Simulation summary

crystal; space group; system; theory; result; experiment
fcc Ti; -; Hf_Ti, 1 in every 27 substituted; PBE; density of states within about 0.4 eV of the Fermi level 1.697 states/eV per atom; -
K2PdI2Br4; C2/m; -; HSE06; computed least direct gap 1.01 eV; -
bcc Cr; -; pressurized to 6 GPa; PET-OMAD-S (machine-learned potential); "shear modulus (Hill average) 100.8 GPa; Young's modulus (Hill average) 269.3 GPa; elastic constant C11 468.1 GPa; elastic constant C12 177.2 GPa; elastic constant C44 78.52 GPa; Poisson's ratio (Hill average) 0.336"; "Cr (Im-3m) at ambient pressure: shear modulus = 110 GPa (298 K), Young's modulus = 279 GPa (300 K, bulk), Poisson's ratio = 0.21 (isotropic); Cr (bcc, Im-3m) at ambient pressure: C11 = 339.8 GPa (298 K), C12 = 67.8 GPa (single crystal, 298 K, adiabatic), C44 = 99 GPa (298 K)"
LaVO3; Pnma; -; r2SCAN+U; formation energy -3.27 eV/atom; -
Li2ScCuSb2; P3m1, #156; -; r2SCAN; formation energy -0.69 eV/atom; -
Li3AlS3; C2, #5; -; r2SCAN; formation energy -1.46 eV/atom; -
GaSbO4; Pnc2, #30; -; r2SCAN+rVV10; net magnetic moment 0.00 μB/atom; -
BaZn(BO3)F; P-6, #174; -; r2SCAN; net magnetic moment 0.00 μB/atom; -
ScAg2Al; Fm-3m; -; PBEsol; phonon-limited resistivity at 300 K 18.1 μΩ cm; -
BaCo2O4; Cmce; -; r2SCAN+U; computed least direct gap 1.58 eV; -
ScTcC2; P63/mmc, #194; -; r2SCAN; net magnetic moment 0.00 μB/atom; -
Mg2CrO4; Fd-3m, #227; -; PBE; "density 3.73 g/cm³; energy above competing phases 75 meV/atom; cohesive energy 5.11 eV/atom"; -